When LiFeRhSn (F-43m) is calculated with r²SCAN, the magnetization M is 0.96 μB/atom.